{"compound": "Pd2Ni3GeSi3", "space_group": "Amm2", "method": "PET-OMat-S (machine-learned potential)", "conventional cell volume [Å³]": 237.8, "number of atoms in the cell": 18}